DFT results

Task: estimate the r2SCAN+rVV10 result for amorphous Ta93Lu7 oxide (remark: a learned potential made the glass).
Answer: ρ 7.65 g/cc

Task: estimate the DFT (r2SCAN) result for Pt3InSn (R-3m, no. 166).
Answer: mass density 14.10 g/cc, E_hull (compound itself excluded from the hull) 3 meV per atom, crystal binding energy relative to isolated atoms 5.09 eV per atom and density of states at the Fermi energy 0.15 per eV per atom

Task: estimate the DFT (r2SCAN) result for Hf2TiN4 (Pnma, no. 62).
Answer: mass density 8.87 g/cc, E_hull (compound itself excluded from the hull) 12 meV per atom and crystal binding energy relative to isolated atoms 7.03 eV per atom

Task: estimate the DFT (r2SCAN) result for MoNi4P (P21/m, no. 11).
Answer: mass density 8.84 g/cc, E_hull (compound itself excluded from the hull) 43 meV per atom, crystal binding energy relative to isolated atoms 4.88 eV per atom and density of states at the Fermi energy 0.92 per eV per atom

Q: What does r2SCAN+rVV10 give for SrPd (Pm-3m, no. 221)?
A: The mass density is 6.47 g/cc, the crystal binding energy relative to isolated atoms is 3.70 eV per atom and the density of states at the Fermi energy is 0.313 per eV per atom.

Q: What does DFT (r2SCAN) give for La4Ag3Ga (C2/m, no. 12) (spin polarization neglected)?
A: The mass density is 6.87 g/cc, the crystal binding energy relative to isolated atoms is 3.74 eV per atom and the density of states at the Fermi energy is 0.936 per eV per atom.

Task: estimate the r2SCAN+U result for BiNiF5 (C2/c, no. 15).
Answer: mass density 5.65 g/cc

Task: estimate the DFT (r2SCAN) result for ScTa2CoOs4B2 (P4/mbm, no. 127).
Answer: mass density 15.88 g/cc, crystal binding energy relative to isolated atoms 7.42 eV per atom and density of states at the Fermi energy 0.214 per eV per atom

Q: What does r2SCAN+rVV10 give for amorphous ZrHfAlOx (Zr:Hf:Al = 46:37:17) (remark: a learned potential made the glass)?
A: The ρ is 6.725 g/cc, the E is 146.352 GPa, the average cation CN is 6.191, the mean bond distance is 2.081 Å and the energy of formation from the elements is -3.618 eV per atom.

Task: estimate the r2SCAN+rVV10 result for tungsten diselenide (P-6m2, no. 187).
Answer: mass density 8.89 g/cc
Experimentally, WSe2 (P63/mmc) has a density of 9.2 g/cm³.

Q: What does r2SCAN+U give for LaNi2NO5 (P-1, no. 2)?
A: The mass density is 5.14 g/cc and the E_hull (compound itself excluded from the hull) is 59 meV per atom.

Task: estimate the r2SCAN+U result for titanium(III) oxide (C2/c, no. 15).
Answer: mass density 4.40 g/cc
As measured, Ti2O3 (R-3c) has a density of 4.574 g/cm³ (X-ray).

Task: estimate the DFT (r2SCAN) result for NaSc2S3 (P63/mmc, no. 194).
Answer: mass density 2.99 g/cc, E_hull (compound itself excluded from the hull) 15 meV per atom, crystal binding energy relative to isolated atoms 5.04 eV per atom and density of states at the Fermi energy 0.28 per eV per atom

Task: estimate the DFT (r2SCAN) result for ScPt2Pd (P4/mmm, no. 123).
Answer: mass density 14.30 g/cc, mean nearest-neighbour distance 2.806 Å and average distance between Sc and its 12 nearest neighbours 2.812 Å

Q: What does DFT (r2SCAN) give for Li2B2S5 (Cmcm, no. 63)?
A: The mass density is 1.82 g/cc, the E_hull (compound itself excluded from the hull) is 5 meV per atom and the crystal binding energy relative to isolated atoms is 4.18 eV per atom.

Q: What does DFT (r2SCAN) give for Al2IrO5 (P-1, no. 2)?
A: The mass density is 7.00 g/cc, the E_hull (compound itself excluded from the hull) is 187 meV per atom and the crystal binding energy relative to isolated atoms is 5.80 eV per atom.